Calculations on CaAg2Ga in R-3m with MACE-MPA-0 (machine-learned potential) yield a unit cell volume (hexagonal axes, Z = 3) of 262.5 Å³. With r²SCAN, we obtain for Ba3NiPd5 in No. 164 a unit cell volume of 375.3 Å³, a number of atoms in the cell of 18 and a volume per atom of 20.85 Å³. With optB86b-vdW, we obtain for GeTe in No. 163 a conventional cell volume (Z = 28) of 1661 Å³ and a volume per atom of 29.66 Å³. Calculations on Pd2AgBi in No. 123 with r²SCAN yield a unit cell volume (4 atoms) of 73.44 Å³. Calculations on HfPd5Si in No. 65 with r²SCAN yield a unit-cell volume of 217.6 Å³, a number of formula units Z of 2 and a volume per atom of 15.54 Å³. With EAM (force field), we obtain for CoNi4Fe3 in No. 139 a cell volume V (16 atoms) of 179.6 Å³ and a volume per atom of 11.23 Å³. Calculations on Ti3AlN in Pm-3m with PET-OMAD-S (machine-learned potential) yield a conventional cell volume of 68.19 Å³ and a number of formula units Z of 1. With TM, we obtain for CrB3 in No. 166 a cell volume (hexagonal axes) of 187.0 Å³ and a number of atoms in the cell of 24. With r²SCAN, we obtain for TiPt6Sn in P4/mmm a cell volume V of 251.0 Å³ and a number of atoms in the cell of 16. Calculations on IrPt2AgO6 in R3 with r2SCAN+rVV10 yield a conventional cell volume (hexagonal axes) of 348.0 Å³ and a number of formula units Z of 3. With GGA-PBE, we obtain for TiMoGe2Si2 in No. 5 a conventional cell volume (Z = 2) of 177.8 Å³. Calculations on Al2B2P3As in No. 156 with GGA-PBEsol yield a unit cell volume of 129.7 Å³ and a number of atoms in the cell of 8. Calculations on Hg4SSe2Te in I-42m with GGA-PBEsol yield a unit cell volume of 467.4 Å³, a number of formula units Z of 2 and a volume per atom of 29.21 Å³. With r²SCAN, we obtain for Mg6AgIn5 in No. 65 a cell volume (24 atoms) of 524.6 Å³ and a volume per atom of 21.86 Å³. With r²SCAN, we obtain for TbTl9 in Cmmm a volume of the unit cell of 574.8 Å³, a number of atoms in the cell of 20 and a volume per atom of 28.74 Å³. With LDA, we obtain for PtSi in No. 19 a unit cell volume of 117.4 Å³ and a number of atoms in the cell of 8. With r²SCAN, we obtain for Zr4InN2 in No. 194 a cell volume (Z = 2) of 239.1 Å³. With EAM (force field), we obtain for L11 NiCu in No. 166 a cell volume (hexagonal axes, Z = 3) of 67.95 Å³. With r²SCAN, we obtain for MoMn3B4 in No. 6 a unit-cell volume (8 atoms) of 72.48 Å³ and a volume per atom of 9.060 Å³. Calculations on Ba2ZrTiO6 in No. 99 with MACE-MPA-0 (machine-learned potential) yield a conventional cell volume of 143.1 Å³ and a number of formula units Z of 1. With r²SCAN, we obtain for Rb5Ge2H4 in No. 2 a cell volume V (Z = 1) of 458.8 Å³. With SOGGA, we obtain for MgY2 in No. 123 a cell volume of 168.3 Å³ and a number of formula units Z of 2. With r²SCAN, we obtain for MgCdS2 in No. 166 a unit cell volume (hexagonal axes) of 227.9 Å³ and a number of formula units Z of 3. With r²SCAN, we obtain for Th3ScAl8 in No. 191 a unit cell volume (12 atoms) of 271.9 Å³ and a volume per atom of 22.66 Å³.